Calculated properties

According to r2SCAN+U, Sr2NiTeO6 (I4/m) has a magnetic moment per atom of 0.00 μB per atom.

According to r²SCAN, AlIn2N3 (Imm2) has a volume per atom of 13.7 A^3/atom.

According to r²SCAN, CrRhAs (P-62m) has a L* of 76, a colour parameter a* of -1, a b* of 3 and a CIE 1976 a,b chroma of 3.

At the HSE level, Pb4MnSb3O13 (Cm) shows a largest sphere-integrated Mn moment magnitude of 3.40 μ_B.

According to r2SCAN+rVV10, CrGa2S4 (P-3m1) (biaxially strained by +0.75% in the (0001) plane) has a lowest optical-branch frequency at the BZ center (negative for an imaginary mode) of -258.1 cm^-1.

According to r²SCAN, a self-trapped hole in Rb2Bi2(SeO3)3F2 (Cm) has a polaron self-trapping energy of 0.72 eV, a level energy relative to the VBM (E − E_VBM) of 1.83 eV and an energy cost of the lattice distortion of 1.11 eV.

According to r2SCAN+rVV10 with HSE06 band edges, P63mc AlN(10-10) on Pbcn AlTaO4(010) has a valence band offset of AlN with respect to AlTaO4 of 1.88 eV and a conduction band offset of AlN with respect to AlTaO4 of 2.54 eV.

At the r²SCAN level, Zr2Ni (Pnma) shows a Drude plasma energy ħΩ_p of 2.41 eV, an RMS Fermi velocity of 2.43 ×10⁵ m/s, an electrical resistivity times electron MFP of 22.8 ×10⁻¹⁶ Ω m², a lowest plasma frequency ω_p of 2.25 eV, a largest principal plasma frequency of 2.64 eV and a resistivity–mean free path product along the best axis of 17.9 ×10⁻¹⁶ Ω m².

At the r²SCAN level, Sn(PO4)F (Pnma) shows a convex hull distance ΔE_hull of 0.0 meV/atom, a cohesive energy of the solid of 4.99 eV atom⁻¹, a density of 4.31 g/cc and a formation energy per atom including spin-orbit coupling of -2.287 eV atom⁻¹.

According to r2SCAN+rVV10, MgBe3Te4 (C2) has a magnetic moment per atom of 0.00 μB per atom.

At the r2SCAN+rVV10 level, Ta3Se4S2 (P3m1) shows a magnetic moment per atom of 0.25 μB per atom.

According to r²SCAN, Zr4RhPd (Cmmm) has a Zr–Pd nearest-neighbor distance of 2.87 Å and a Zr–Rh nearest-neighbor distance of 2.87 Å.

At the r²SCAN level, Pd incorporated on the In sublattice in tetragonal silver indium sulfide (1 in every 10 substituted) shows a unit-cell parameter a of 5.829 Å, a lattice parameter c of 11.43 Å, an average of the 4 shortest interatomic distances from the doping site of 2.361 Å and an atomic volume change ΔΩ/Ω_0 of -1.411 %.

According to r²SCAN, VIrAl2 (P4/mmm) has an average Bader volume of V of 14.6 Å³, an average Bader volume of Ir of 25.1 Å³ and an average Bader volume of Al of 8.5 Å³.

At the HSE06+SOC level, holes in Mg2Ga2Se5 (P-3m1) shows a 300 K Seebeck coefficient when doped to 1e+18 carriers per cubic centimeter of 460 uV/K, a 300 K Seebeck coefficient when doped to 1e+19 carriers per cubic centimeter of 263 uV/K, a 300 K Seebeck coefficient when doped to 1e+20 carriers per cubic centimeter of 95 uV/K and a 300 K Seebeck coefficient when doped to 1e+21 carriers per cubic centimeter of 61 uV/K.

At the HSE level, CdMg3Se4 (Pmm2) shows a computed direct band gap of 2.918 eV.